First-principles data

Task: estimate the DFT (PBE) result for rhombohedral barium hexafluoroiridate(IV) [#166].
Answer: magnetic moment 0.12 μB per atom

Task: estimate the r²SCAN+rVV10 result for ThSb3 [P4/nmm].
Answer: magnetic moment 0.00 μB per atom